Simulation summary

Q: What does r2SCAN+rVV10 give for triclinic Mg₃ZnBeTe₅ (P1, triclinic)?
A: The net moment is 0.00 μB/formula unit.

Task: estimate the DFT-r2SCAN result for CaNb3O8 (Cm) (remark: the magnetic order is undecided).
Answer: total magnetic moment 0.98 μB per formula unit

Q: What does DFT-r2SCAN give for NiAs-type nickel bismuthide (P6₃/mmc, hexagonal)?
A: The net magnetic moment is 0.00 μB per formula unit.

Q: What does DFT-r2SCAN give for tetragonal KMnAlAs₂ (I4̄m2, tetragonal)?
A: The net moment per formula unit is 0.00 μB.

Task: estimate the r2SCAN+rVV10 result for orthorhombic BaCaHgSb₂ (Cmc2₁, orthorhombic).
Answer: total spin moment 0.00 μB per formula unit

Q: What does DFT-r2SCAN give for tetragonal Li₂MnSiSe₄ (I4̄2m, tetragonal) (remark: another spin order may be lower)?
A: The magnetic moment is 5.00 μB per formula unit.

Q: What does r2SCAN+rVV10 give for rhombohedral InGa₄Sb₅ (R3m, rhombohedral)?
A: The total magnetic moment is 0.00 μB per formula unit.

Task: estimate the DFT-r2SCAN result for HgCd3Pb2 (R-3m).
Answer: total spin moment 0.00 μB/formula unit